Simulation summary

HSE06+D3 gives ordered Mg1.75Cd0.25In2Se4S [No. 156] a volume of the unit cell of 863.3 Å³ and a number of atoms in the cell of 36.
PBEsol gives the Rh-Ni compound Rh6Ni5 [No. 2] a volume of the unit cell (11 atoms) of 134.2 Å³ and a volume per atom of 12.20 Å³.
HSE06 gives ordered La2Te2.75S0.25 [No. 5] a volume of the unit cell (40 atoms) of 1622 Å³.
r2SCAN+rVV10 gives the lithium platinum sulfide Li2PtS2 [No. 71] a volume of the unit cell (Z = 2) of 179.9 Å³.
r2SCAN gives Ba6ZrSe2S6 [Fm-3m] a volume of the unit cell (Z = 4) of 2061 Å³ and a volume per atom of 34.34 Å³.
MACE-MPA-0 (machine-learned potential) predicts that sc arsenic has a volume of the unit cell of 20.23 Å³ and a number of atoms in the cell of 1.
r2SCAN+rVV10 predicts that the Ti-Re compound Ti2Re [No. 164] has a volume of the unit cell (3 atoms) of 46.41 Å³.
r2SCAN+rVV10 predicts that the indium aluminum antimonide InAlSb2 [No. 156] has a volume of the unit cell of 127.2 Å³, a number of formula units Z of 1 and a volume per atom of 31.80 Å³.
PBE predicts that ordered CdSe0.4Te0.6 [No. 8] has a volume of the unit cell (20 atoms) of 672.8 Å³.
r2SCAN predicts that the ytterbium iridium fluoride YbIrF7 [No. 4] has a volume of the unit cell (18 atoms) of 250.4 Å³ and a volume per atom of 13.91 Å³.
PBE+D3(BJ) gives ordered SbGaSe2Te0.5S0.5 [No. 6] a volume of the unit cell (10 atoms) of 241.0 Å³.
PET-OMat-S (machine-learned potential) gives the Mn-Fe-Pt-Ni compound MnFePt2Ni8 [No. 12] a volume of the unit cell of 286.4 Å³, a number of atoms in the cell of 24 and a volume per atom of 11.93 Å³.
r2SCAN gives SrAlO2F [No. 1] a volume of the unit cell of 574.0 Å³, a number of formula units Z of 8 and a volume per atom of 14.35 Å³.
r2SCAN+rVV10 predicts that tetragonal CsAgCl2 has a volume of the unit cell of 243.8 Å³ and a number of formula units Z of 2.
r2SCAN predicts that the vanadium molybdenum carbide VMo2C2 [No. 166] has a volume of the unit cell (hexagonal axes) of 165.4 Å³, a number of formula units Z of 3 and a volume per atom of 11.03 Å³.
r2SCAN+rVV10 gives Sn4Se3S [No. 166] a volume of the unit cell (hexagonal axes) of 1348 Å³, a number of formula units Z of 6 and a volume per atom of 28.08 Å³.
r2SCAN predicts that the Ba-Au-Ga compound Ba2Au7Ga12 [No. 147] has a volume of the unit cell of 421.9 Å³ and a number of atoms in the cell of 21.
EAM (force field) gives Ti6W3CoNi2 [Cmmm] a volume of the unit cell (24 atoms) of 374.7 Å³ and a volume per atom of 15.61 Å³.
PBE predicts that Ge2N2O [No. 36] has a volume of the unit cell of 287.3 Å³ and a number of atoms in the cell of 20.
r2SCAN+D3(BJ) gives C14H14N4S4 [No. 2] a volume of the unit cell (36 atoms) of 390.0 Å³.
PBEsol predicts that Heusler NbRu2Al has a volume of the unit cell of 229.6 Å³, a number of formula units Z of 4 and a volume per atom of 14.35 Å³.
PBE predicts that SiPbN2F2 [Cmmm] has a volume of the unit cell (Z = 2) of 160.8 Å³ and a volume per atom of 13.40 Å³.
r2SCAN gives Li3Pd2H5 [Immm] a volume of the unit cell (20 atoms) of 180.6 Å³.
rVV10 predicts that C14H16Ag2N6O8 [No. 2] has a volume of the unit cell of 458.4 Å³ and a number of atoms in the cell of 46.